DFT results

1. Cu₃PdZn (C2/m): r2SCAN distance to the convex hull 95 meV atom⁻¹, cohesive energy 3.59 eV/atom, DOS at the Fermi level 0.30 per eV per atom, band-structure Sommerfeld coefficient γ_band 3.50 mJ/(mol K²), crystallographic density D_x 9.56 g/cm3
2. a-FeCoB (atomic ratio Fe:Co:B = 50:38:12): r2SCAN (remark: a learned potential made the glass) vibrational entropy at 300 K 3.26 k_B per atom, zero-point energy 43.5 meV atom⁻¹
3. Al₃Ho (R-3m): r2SCAN distance to the convex hull 0.0 meV atom⁻¹, DOS at the Fermi level 0.27 per eV per atom, band-structure Sommerfeld coefficient γ_band 2.56 mJ/(mol K²), crystallographic density D_x 5.41 g/cm3; vs observed: Al3Ho (cubic, Pm-3m): density = 5.324 g/cm³ (X-ray density)
4. IrOsTi₃ (I4mm), double counting: fixed, bands: r2scan, kelvin: 600: r2SCAN+DMFT at 600 K with a fixed double counting spectral weight on magnetic ions normalised to the total at the poorer edge of the DMFT energy gap, assigned 0 if there is no gap or a broad band sets it 0.00 %, electronic heat capacity coefficient by DMFT 4.5 mJ/(mol K²)